AlCrTiV (space group F-43m) by hybrid HSE06, quasi-harmonic to first order -> average linear thermal expansion coefficient at 300 K (HSE06) 9.4 ×10⁻⁶ K⁻¹, mean linear thermal expansion coefficient from 300 to 1000 K calculated with HSE06 10.2 ×10⁻⁶ K⁻¹, thermodynamic Grüneisen parameter at 300 K calculated with the HSE06 hybrid functional 1.38, HSE06-calculated thermal pressure slope αV·KT at 300 K 3.34 MPa/K